First-principles data

With r2SCAN+rVV10, we obtain for alpha-SnSe in Pnma a vibrational entropy (50 K) of 17.2 J/(mol K), a vibrational entropy (100 K) of 40.2 J/(mol K), a vibrational entropy (200 K) of 71.0 J/(mol K), a vibrational entropy (298 K) of 90.0 J/(mol K), a vibrational entropy (600 K) of 124.4 J/(mol K) and a vibrational entropy (1000 K) of 149.8 J/(mol K). Experimentally, SnSe (Pnma) has a standard entropy of 86.2 J/(mol K) (298 K).